DFT results

VWMoMn in P42/mmc, +1% uniaxial strain along [001], other dimensions held
functional: MACE-MPA-0 (machine-learned potential)
E_strained − E_unstrained: 1.974 meV per atom
axial stress under uniaxial loading (tensile positive): 4.370 GPa

triclinic C₁₂H₂₀Ca₂CuN₆O₂₂ in P1̄
functional: r²SCAN+rVV10 shifted to the HSE06 gap
real part of the refractive index at 589 nm with the electric field 37° off the a axis: 1.52
index of refraction at 589 nm along a principal axis tilted 39° from b: 1.74
refractive index at 589 nm at 24° to the c axis: 1.79

hexagonal Ag3 Ga2 Sr1 in P6/mmm, point defect Pb_Ga, 1 in 12
functional: HISS
average DOS within approximately ±0.4 eV of the Fermi level: 0.374 states/eV per atom

cubic yttrium sesquioxide, Si_Y-Si_Y pair
functional: HSE06
remark: the host may rearrange around Si_Y–Si_Y(-2)
metastable (-/2-) charge transition level above the VBM: 4.62 eV
metastable (-/2-) charge transition level below the CBM: 1.04 eV

hexagonal B12 Ga3 I1 K3 S12 Sm1 in P6₃22
functional: r²SCAN
c_V(298 K): 0.510 J/g·K

YTa3N6 in Ia-3
functional: r²SCAN
theoretical direct gap E_g^dir: 0.57 eV

orthorhombic Eu1 H5 Mn1 in Pnma
functional: r²SCAN
net magnetic moment μ: 0.72 μ_B/atom

monoclinic Ir1 Li2 Mn1 O6 in C2
functional: r²SCAN+U
Mn 3d electron count per atom (filled states): 4.8
centre of gravity of the occupied Mn 3d states with respect to the top of the valence band: -4.37 eV
Ir 5d electron count per atom (filled states): 6.1
centre of gravity of the occupied Ir 5d states with respect to the top of the valence band: -5.03 eV
O 2p electron count per atom (filled states): 4.9
centre of gravity of the occupied O 2p states with respect to the top of the valence band: -3.36 eV

Zr5Bi3P in P63/mcm
functional: r²SCAN
real relative permittivity (n² − k²) at 633 nm: 0.62
absorptive part ε_2 of the complex permittivity for 633 nm light: 22

cubic AuZn (111) covered by cubic ScAs (100)
functional: r²SCAN+rVV10
work of separation: 1.32 J/m²
minimum atom–atom distance between film and substrate: 2.38 Å
contact potential difference Φ(ScAs) − Φ(AuZn): -0.10 eV

rhombohedral Ca1 In2 O6 Ti1 in R3, at 600 K
functional: r²SCAN
50% quantile of the κ_L-weighted phonon frequency distribution: 62 1/cm
90% quantile of the κ_L-weighted phonon frequency distribution: 144 1/cm

orthorhombic Ge3 Pt1 Sc4 in Pmm2
functional: r²SCAN
mean atomic volume: 19.2 Å³ per atom

tetragonal Be1 Cd3 S4 in I4̄2m, (001) face, terminated by half a plane of Cd, with 2 S beneath, from the bulk band edges
functional: r²SCAN
surface EA: 3.57 eV

orthorhombic N1 Pt1 Zr2 in Cmcm
functional: r²SCAN
Fermi-level density of states g(E_F) in the presence of SOC: 0.67 per eV per atom
cohesive energy per atom with spin-orbit coupling (SOC): 6.74 eV atom⁻¹

monoclinic C₁₁H₆O₃ in C2/c
functional: r²SCAN+rVV10
energy above hull (E_hull): 274 meV per atom
E_coh: 5.57 eV atom⁻¹
D_calc: 1.55 g/cm^3

KMnInI4 in P21/m
functional: r²SCAN+U+rVV10
average manganese spin moment with its induced spin polarisation included: 5 μB

amorphous GeO₂, point defect Ni_Ge, mean over sites
functional: HSE06
remark: this method missed its lab check; a learned potential made the glass
vertical CTL (-2 → -1) vs. VBM: 3.04 eV
vertical CTL (-2 → -1) depth from the CBM: 2.18 eV

orthorhombic La1 Pd2 Zn10 in Fmmm
functional: r²SCAN
worst-axis ρ_0λ: 13.4 ×10⁻¹⁶ Ω m²

rhombohedral stannic sulfide in R3̄m
functional: r²SCAN + spin-orbit coupling
Seebeck coefficient α at 900 K without doping: -452 uV/K

largely disordered Zr₃Cu–a-ZrO₂ interface
functional: r²SCAN
remark: a learned potential made the glass
Φ_m of the separated electrode: 3.439 eV
unrelaxed work of separation: 4.220 J/m²

orthorhombic silver metagermanate in Cmc2₁
functional: r²SCAN
average electronic permittivity ε_el: 5.27

cubic Au1 Pd1 Ti2 in Fm3̄m, on the lattice of Sc2PdAu
functional: WC
average DOS within approximately ±0.2 eV of the Fermi level: 1.641 states/eV per atom
mean Fermi velocity ⟨v_F⟩: 2.357 10⁵ m/s
spin polarisation of the electronic states near the Fermi level: 35.03 %
highest spin moment of any atom: 0.520 μB

triclinic Fe4 Ge1 in P1̄
functional: r²SCAN
worst-axis ρ_0λ: 14.8 ×10⁻¹⁶ Ω m²
current spin polarization: 73 %

monoclinic Ag1 Ge1 Sn2 Ta2 Ti1 Zn1 in Pm
functional: r²SCAN
mean atomic volume: 19.2 Å³ per atom

Sb10Se3 in R-3m
functional: r²SCAN+rVV10
one-dimensional rms displacement of Sb atoms at 298 K: 0.119 Å
one-dimensional rms displacement of Se atoms at 298 K: 0.117 Å

CaRhAu in Imma
functional: r²SCAN
remark: metallic, and in good metals electrons carry most of the heat
B/G ratio: 2.52
longitudinal sound velocity v_L: 4.25 km/s
transverse sound velocity: 2.16 km/s
average elastic wave velocity v_m: 2.43 km/s
Θ_D: 270 K
theoretical minimum κ_L: 0.67 W/(m K)

InₓAl₁₋ₓN (x = 0.375)–InₓGa₁₋ₓN (x = 0.375) heterointerface on a (0001) In₀.₃₇₅Ga₀.₆₂₅N substrate
functional: HSE06 + spin-orbit coupling
remark: this method failed a lab check: barrier for holes
valence band lineup (In₀.₃₇₅Al₀.₆₂₅N measured from In₀.₃₇₅Ga₀.₆₂₅N): -0.329 eV

rhombohedral B6 Ba7 Fe1 O18 in R3̄
functional: HSE06
theoretical VBM–CBM gap: 0.00 eV

monoclinic B5 Na1 O9 Pb1 in P2₁/c, point defect Pb_Na, in the growth that favours it most
functional: r²SCAN with HSE06 band edges
remark: further charges may be stable
midgap formation energy: 0.38 eV

tetragonal Ag1 P3 in I4̄2d
functional: r²SCAN
D_calc: 4.28 g/cm^3
E_hull (compound itself excluded from the hull): 139 meV per atom
E_coh: 3.17 eV atom⁻¹
lab value: Ag1 P3 (phase not stated): density 3.881 g/cm³

monoclinic Al4 Li9 in C2/m
functional: r²SCAN
density of states at the Fermi level: 0.21 per eV per atom

AgCuF6 in R-3
functional: SevenNet-l3i5 (machine-learned potential)
bulk modulus K: 25 GPa